First-principles data

Crystal; Symmetry; Case; Functional; Remark; Result
Cu3PSe4; I-42m, #121; substitutional bromine on the selenium site, in the growth that favours it most; r2SCAN with HSE06 band edges; further charges may be stable; "E_f(q = 0, E_F = E_VBM) 1.82 eV; E_f(q = -1, E_F = E_VBM) 1.88 eV"
FeSe2; Pa-3, #205; substitutional oxygen on the selenium site, in the growth that favours it most; r2SCAN with HSE06 band edges; -; "E_f(q = +2, E_F = E_VBM) -0.03 eV; E_f(q = +1, E_F = E_VBM) 1.49 eV; E_f(q = 0, E_F = E_VBM) 2.63 eV"
InAl2Sb3; Cc, #9; aluminum monovacancy, site 4a at 0.0 0.25 0.5, in the growth that favours it most; r2SCAN+rVV10 with HSE06 band edges; -; "E_f(q = +1, E_F = E_VBM) 1.72 eV; E_f(q = 0, E_F = E_VBM) 2.37 eV; E_f(q = -2, E_F = E_VBM) 3.40 eV; E_f(q = -3, E_F = E_VBM) 4.14 eV"
Ca5Ga6O14; Cmc21, #36; substitutional nitrogen on the oxygen site, site 8b at 0.13 0.12 0.38, in the growth that favours it most; r2SCAN with HSE06 band edges; further charges may be stable; "E_f(q = +3, E_F = E_VBM) -1.83 eV; E_f(q = +2, E_F = E_VBM) -0.99 eV; E_f(q = +1, E_F = E_VBM) 0.74 eV; E_f(q = 0, E_F = E_VBM) 2.31 eV; E_f(q = -1, E_F = E_VBM) 4.88 eV"
1T-PtS2; P-3m1, #164; substitutional arsenic on the sulfur site, in the growth that favours it most; r2SCAN+rVV10 with HSE06 band edges; -; "E_f(q = 0, E_F = E_VBM) 1.19 eV; E_f(q = -1, E_F = E_VBM) 1.43 eV"
CaP2O6; Cc, #9; hydrogen in an interstitial position, in the growth that favours it most; r2SCAN with HSE06 band edges; -; "E_f(q = +1, E_F = E_VBM) -2.35 eV; E_f(q = -1, E_F = E_VBM) 6.59 eV"
InAl2As3; Cc; interstitial As, in the growth that favours it most; r2SCAN+rVV10 with HSE06 band edges; further charges may be stable; "E_f(q = +3, E_F = E_VBM) 2.45 eV; E_f(q = +2, E_F = E_VBM) 2.65 eV; E_f(q = +1, E_F = E_VBM) 2.87 eV; E_f(q = 0, E_F = E_VBM) 3.44 eV; E_f(q = -1, E_F = E_VBM) 4.30 eV; E_f(q = -2, E_F = E_VBM) 6.94 eV"
tetradymite-type Bi2Te2Se; -; bismuth monovacancy, in the growth that favours it most; r2SCAN+rVV10 with HSE06 band edges; -; "E_f(q = +3, E_F = E_VBM) 0.96 eV; E_f(q = +2, E_F = E_VBM) 1.03 eV; E_f(q = +1, E_F = E_VBM) 0.89 eV; E_f(q = -1, E_F = E_VBM) 2.06 eV; E_f(q = -3, E_F = E_VBM) 2.23 eV"
SnS2; Fd-3m, #227; sulfur-on-tin antisite, in the growth that favours it most; r2SCAN with HSE06 band edges; -; E_f(q = 0, E_F = E_VBM) 1.97 eV
SrCa4O5; C2/m, #12; strontium self-interstitial, in the growth that favours it most; r2SCAN with HSE06 band edges; further charges may be stable; E_f(q = +1, E_F = E_VBM) 3.92 eV
BaMg3TiN4; Cm, #8; titanium monovacancy, in the growth that favours it most; r2SCAN with HSE06 band edges; further charges may be stable; "E_f(q = +2, E_F = E_VBM) 2.95 eV; E_f(q = +1, E_F = E_VBM) 4.11 eV; E_f(q = 0, E_F = E_VBM) 5.59 eV; E_f(q = -1, E_F = E_VBM) 7.39 eV; E_f(q = -2, E_F = E_VBM) 8.47 eV; E_f(q = -3, E_F = E_VBM) 10.07 eV"
BaZnAsF; P4/nmm, #129; substitutional carbon on the arsenic site, in the growth that favours it most; r2SCAN with HSE06 band edges; further charges may be stable; "E_f(q = 0, E_F = E_VBM) 2.99 eV; E_f(q = -1, E_F = E_VBM) 3.46 eV"
CdZnSe2; I-42d, #122; selenium-on-zinc antisite, in the growth that favours it most; r2SCAN+rVV10 with HSE06 band edges; -; "E_f(q = +2, E_F = E_VBM) 0.91 eV; E_f(q = +1, E_F = E_VBM) 1.09 eV; E_f(q = 0, E_F = E_VBM) 1.63 eV; E_f(q = -1, E_F = E_VBM) 3.33 eV; E_f(q = -2, E_F = E_VBM) 5.08 eV"
MgGa4O7; C2/c, #15; gallium-on-magnesium antisite, in the growth that favours it most; r2SCAN with HSE06 band edges; further charges may be stable; "E_f(q = +1, E_F = E_VBM) -3.44 eV; E_f(q = 0, E_F = E_VBM) 1.03 eV"
Bi3InO6; R-3; interstitial O, in the growth that favours it most; r2SCAN with HSE06 band edges; further charges may be stable; "E_f(q = 0, E_F = E_VBM) 1.74 eV; E_f(q = -2, E_F = E_VBM) 3.83 eV"
GaAl7O12; R-3, #148; substitutional chlorine on the oxygen site, site 18f at 0.0 0.16 0.25, in the growth that favours it most; r2SCAN with HSE06 band edges; -; "E_f(q = +1, E_F = E_VBM) 0.37 eV; E_f(q = 0, E_F = E_VBM) 6.20 eV; E_f(q = -1, E_F = E_VBM) 12.94 eV; E_f(q = -2, E_F = E_VBM) 20.43 eV; E_f(q = -3, E_F = E_VBM) 27.79 eV"